DFT results

Compound  Functional  Result
orthorhombic V₆Si₅(110) grown on orthorhombic BiTaO₄(010)  r2SCAN+rVV10  shortest distance across 1.61 Å; interface dipole 1.63 eV
orthorhombic Ba₂In₂O₅(100) grown on monoclinic Ga₂O₃(100), coincidence cell 2  r2SCAN+rVV10  shortest distance across 1.79 Å
P-3m1 Sb2Te(0001) on P4/nmm WO3(001)  r2SCAN+rVV10  shortest distance across 2.72 Å; interface dipole -2.09 eV
cubic ZrRh₃(111) grown on hexagonal MoTe₂(0001)  r2SCAN+rVV10  shortest distance across 2.61 Å; interface dipole 0.24 eV